Simulation summary

Compound  Space group  Method  Result  lab value
ZnInAlS₄  I-4, No. 82  r2SCAN  shear modulus 24.8 GPa; Young's modulus 62.7 GPa; Poisson ratio 0.27; density 3.50 g/cm³; hydrostatic bulk modulus 44.8 GPa; universal anisotropy index 1.2  -
Zn₂Al₂S₅  P2₁, No. 4  r2SCAN  shear modulus 30 GPa; Young's modulus 74 GPa  -
MgAg₈Ga₂  C2/m, No. 12  r2SCAN  shear modulus 25.5 GPa; Young's modulus 70.1 GPa; Poisson ratio 0.38; density 9.08 g/cm³; hydrostatic bulk modulus 93.7 GPa; universal anisotropy index 2.9  -
neighborite (sodium magnesium trifluoride)  -  r2SCAN  shear modulus 47 GPa; Young's modulus 117 GPa  shear modulus 46.7 GPa (orthorhombic perovskite, single crystal, 298 K, isotropic average)
BaAgP  P6₃/mmc, No. 194  r2SCAN+rVV10  shear modulus 37 GPa; Young's modulus 93 GPa  -
LiAgSn₂F₁₀·2H₂O  P1, No. 1  r2SCAN  shear modulus 13 GPa; Young's modulus 33 GPa  -
SrTi3N4  R-3m  r2SCAN  shear modulus 157 GPa; Young's modulus 383 GPa  -
Gd₄Cu₂O  I4/mmm, No. 139  r2SCAN  shear modulus 26.4 GPa; Young's modulus 70.5 GPa; Poisson ratio 0.34; density 8.26 g/cm³; hydrostatic bulk modulus 72.2 GPa; universal anisotropy index 0.28  -